1. Fe4 Si2 Ti1 Zn1 (P4/mmm), double counting: fixed, bands: pbesol, kelvin: 600: PBEsol+DMFT at 600 K with a fixed double counting share of the density of states projected onto magnetic ions at the poorer gap edge in dynamical mean-field theory (0 if there is no gap or a wide band sets it) 0.00 %
2. Ni1 Pt2 Sc1 (P4/mmm), double counting: fixed, kelvin: 600: PBEsol+DMFT at 600 K with a fixed double counting share of the density of states projected onto magnetic ions at the poorer gap edge in dynamical mean-field theory (0 if there is no gap or a wide band sets it) 0.00 %